DFT-r2SCAN predicts that CuVZn (I4mm) has a DOS at the Fermi level of 0.42 per eV per atom. DFT-r2SCAN gives Ga$_{7}$Ni$_{16}$Sc$_{6}$ (Fm$\bar{3}$m) a DOS at the Fermi level of 0.77 per eV per atom. r2SCAN+U gives C$_{4}$Fe$_{3}$NaO$_{12}$ (R32) a DOS at the Fermi level of 0.43 per eV per atom. DFT-r2SCAN gives B$_{2}$MnTa (Pnma) a DOS at the Fermi level of 0.36 per eV per atom. DFT-r2SCAN predicts that C$_{4}$OZr$_{5}$ (Immm) has a DOS at the Fermi level of 0.20 per eV per atom. DFT-r2SCAN gives Ga$_{2}$LaMgZn$_{2}$ (P$\bar{3}$m1) a DOS at the Fermi level of 0.40 per eV per atom. DFT-r2SCAN predicts that AuPdZn$_{2}$ (Pmma) has a DOS at the Fermi level of 0.25 per eV per atom. DFT-r2SCAN predicts that AsMnNi (Pnma) has a DOS at the Fermi level of 0.24 per eV per atom. DFT-r2SCAN gives Sc3RuGa2AlGe2 (Amm2) a DOS at the Fermi level of 0.24 per eV per atom. DFT-r2SCAN gives Fe$_{13}$Ni$_{3}$ (Amm2) a DOS at the Fermi level of 0.67 per eV per atom. DFT-r2SCAN predicts that Cu$_{2}$Sn$_{2}$Y (P2$_{1}$/m) has a DOS at the Fermi level of 0.29 per eV per atom. DFT-r2SCAN gives Co$_{5}$Cr (C2/m) a DOS at the Fermi level of 0.99 per eV per atom. r2SCAN+rVV10 predicts that Ca$_{2}$CoSi (Fmm2) has a DOS at the Fermi level of 0.76 per eV per atom. DFT-r2SCAN predicts that LaCu3In2 (Cmmm) has a DOS at the Fermi level of 0.43 per eV per atom. DFT-r2SCAN predicts that CCl$_{5}$Sc$_{4}$ (C2/m) has a DOS at the Fermi level of 0.40 per eV per atom. DFT-r2SCAN predicts that NiAs-type cobalt(II) selenide has a DOS at the Fermi level of 0.51 per eV per atom.